First-principles data

Cd1 Cu4 Ge2 Te8 Zn1 (C2) by PET-MAD-S 1.6 (machine-learned potential) -> unit cell volume 896.3 Å³, number of formula units Z 2
Ga2 In2 S1 Te5 (Cm) by r2SCAN+D3(BJ) -> unit cell volume 612.6 Å³, number of formula units Z 2, volume per atom 30.63 Å³
Mg5 Pd1 (P-62m) by r²SCAN -> unit cell volume 115.9 Å³, number of atoms in the cell 6, volume per atom 19.32 Å³
In1 Ir3 Mg2 Ru3 Sn3 (Imm2) by SevenNet-l3i5 (machine-learned potential) -> unit cell volume (24 atoms) 394.2 Å³, volume per atom 16.42 Å³
O6 Sn1 Sr2 Ti1 (P4/mmm) by GGA-PBE -> unit cell volume (Z = 1) 130.7 Å³
Te2 Tl1 Tm1 (R-3m) by r2SCAN+rVV10 -> unit cell volume (hexagonal axes, 12 atoms) 398.5 Å³
Ag4 Sb1 Sn1 (P4mm) by r²SCAN -> unit cell volume (6 atoms) 124.6 Å³
Al1 Ba2 Si3 (Imm2) by GGA-PBEsol -> unit cell volume (12 atoms) 301.5 Å³
Ac1 Co1 Na1 O4 (P2_1/m) by r2SCAN+U -> unit cell volume (14 atoms) 255.9 Å³, volume per atom 18.28 Å³
Ag1 Al1 Au1 (Fmm2) by MACE-MPA-0 (machine-learned potential) -> unit cell volume 202.6 Å³, number of atoms in the cell 12
AlIn (P4/mmm) by rSCAN -> unit cell volume 42.95 Å³, number of formula units Z 1, volume per atom 21.48 Å³
Al3 Pt1 Ti1 (P3m1) by EAM (force field) -> unit cell volume 90.10 Å³, number of formula units Z 1